formula; symmetry; system; functional; remark; result
Ag2ZnGeSe4; I-4; -; DFT (r2SCAN); -; "size of the Ge NMR quadrupolar coupling CQ 0.063 MHz; max. NQR freq. (Ge) 0.010 MHz; EFG tensor eigenvalue Vzz for Se 29.4 ×10²¹ V/m²; ηQ(Se) 0.35"
DySiO; R-3m; -; DFT (r2SCAN); -; incompressibility 117 GPa
BaRh2In5; -; thin film exposing the (010) face, approximately 8 Å thick, indexed in the ordered unit cell, with Mg on the outermost In sites; DFT (r2SCAN); -; E_vac − EF 3.30 eV
CsCl-type MgAg; -; (111) surface; DFT (r2SCAN); -; E_vac − EF 3.78 eV
V4I5Br3; Cm; -; HSE06+D3(BJ); not the ground state; maximum atom-resolved spin moment 2.697 Bohr magnetons
Nb2NiRuSn2; I-42d; -; HSE06 + spin-orbit coupling; -; "Sa (undoped, 600 K) -93 μV/K; Sa (undoped, 900 K) -117 μV/K; thermopower S (undoped, c direction, 600 K) 22 μV/K; thermopower S (undoped, c direction, 900 K) -25 μV/K"
Cu2CdTiSeS3; P1; -; DFT (r2SCAN); -; heat of formation -0.82 eV per atom
RuCo2Ni2Si10; R3m; under an applied pressure of 3 GPa; GFN1-xTB (tight binding); -; V/N 14.4 Å³ per atom